DFT results

Within HSE06@PBE, AlB2N2P in I-4m2 (uniaxial ε_[100] = -3.6%, ε⊥ = 0) is found to have a computed E_gap of 1.45 eV.